Calculated properties

When cubic GeO₆Se₂ (space group Pa3̄, #205) is calculated with r²SCAN, the vibrational free energy at 50 K is 74 meV/atom, the vibrational free energy at 100 K is 73 meV/atom, the vibrational free energy at 200 K is 64 meV/atom, the vibrational free energy at 298 K is 48 meV/atom, the vibrational free energy at 600 K is -35 meV/atom and the vibrational free energy at 1000 K is -198 meV/atom.
When monoclinic C₄H₄Li₂O₆ (space group Cc, #9) is calculated with r2SCAN+rVV10, the vibrational free energy at 50 K is 168 meV/atom, the vibrational free energy at 100 K is 167 meV/atom, the vibrational free energy at 200 K is 162 meV/atom, the vibrational free energy at 298 K is 153 meV/atom, the vibrational free energy at 600 K is 102 meV/atom and the vibrational free energy at 1000 K is -8 meV/atom.
We ran r²SCAN on tetragonal O₂Sm₂Te (space group I4/mmm, #139) and found that its vibrational free energy at 50 K is 44 meV/atom, its vibrational free energy at 100 K is 40 meV/atom, its vibrational free energy at 200 K is 22 meV/atom, its vibrational free energy at 298 K is -5 meV/atom, its vibrational free energy at 600 K is -127 meV/atom and its vibrational free energy at 1000 K is -347 meV/atom.
When tetragonal In₂Pd₈Se (space group P4/mmm, #123) is calculated with r²SCAN, the vibrational free energy at 50 K is 24 meV/atom, the vibrational free energy at 100 K is 19 meV/atom, the vibrational free energy at 200 K is -5 meV/atom, the vibrational free energy at 298 K is -40 meV/atom, the vibrational free energy at 600 K is -190 meV/atom and the vibrational free energy at 1000 K is -450 meV/atom.
We ran r2SCAN+rVV10 on monoclinic AlCs₆Sb₃ (space group P2₁/m, #11) and found that its vibrational free energy at 50 K is 12 meV/atom, its vibrational free energy at 100 K is 0.0 meV/atom, its vibrational free energy at 200 K is -39 meV/atom, its vibrational free energy at 298 K is -89 meV/atom, its vibrational free energy at 600 K is -290 meV/atom and its vibrational free energy at 1000 K is -615 meV/atom.
When orthorhombic As₂Ni₃O₈ is calculated with r2SCAN+U, the vibrational free energy at 50 K is 74 meV/atom, the vibrational free energy at 100 K is 73 meV/atom, the vibrational free energy at 200 K is 66 meV/atom, the vibrational free energy at 298 K is 52 meV/atom, the vibrational free energy at 600 K is -25 meV/atom and the vibrational free energy at 1000 K is -181 meV/atom.
When monoclinic Ba₃Co₂O₉Ru (space group Cm, #8) is calculated with r2SCAN+U, the vibrational free energy at 50 K is 60 meV/atom, the vibrational free energy at 100 K is 58 meV/atom, the vibrational free energy at 200 K is 47 meV/atom, the vibrational free energy at 298 K is 28 meV/atom, the vibrational free energy at 600 K is -68 meV/atom and the vibrational free energy at 1000 K is -250 meV/atom.
When tetragonal Cl₅CoCs₃ (space group I4/mcm, #140) is calculated with r2SCAN+U+rVV10, the vibrational free energy at 50 K is 20 meV/atom, the vibrational free energy at 100 K is 11 meV/atom, the vibrational free energy at 200 K is -20 meV/atom, the vibrational free energy at 298 K is -62 meV/atom, the vibrational free energy at 600 K is -235 meV/atom and the vibrational free energy at 1000 K is -525 meV/atom.
We ran r²SCAN on Cr2AlC MAX phase (space group P63/mmc) and found that its vibrational free energy at 50 K is 67 meV/atom, its vibrational free energy at 100 K is 66 meV/atom, its vibrational free energy at 200 K is 60 meV/atom, its vibrational free energy at 298 K is 45 meV/atom, its vibrational free energy at 600 K is -34 meV/atom and its vibrational free energy at 1000 K is -195 meV/atom.
We ran r2SCAN+U on LiMnVF6 (space group P42nm) and found that its vibrational free energy at 50 K is 52 meV/atom, its vibrational free energy at 100 K is 50 meV/atom, its vibrational free energy at 200 K is 39 meV/atom, its vibrational free energy at 298 K is 19 meV/atom, its vibrational free energy at 600 K is -81 meV/atom and its vibrational free energy at 1000 K is -270 meV/atom.
When monoclinic CsGaS₃ (space group P2₁/c, #14) is calculated with r2SCAN+rVV10, the vibrational free energy at 50 K is 34 meV/atom, the vibrational free energy at 100 K is 28 meV/atom, the vibrational free energy at 200 K is 5 meV/atom, the vibrational free energy at 298 K is -28 meV/atom, the vibrational free energy at 600 K is -171 meV/atom and the vibrational free energy at 1000 K is -420 meV/atom.
We ran r²SCAN on Y2Cu2O5 (space group Pnma) and found that its vibrational free energy at 50 K is 59 meV/atom, its vibrational free energy at 100 K is 57 meV/atom, its vibrational free energy at 200 K is 47 meV/atom, its vibrational free energy at 298 K is 29 meV/atom, its vibrational free energy at 600 K is -65 meV/atom and its vibrational free energy at 1000 K is -245 meV/atom.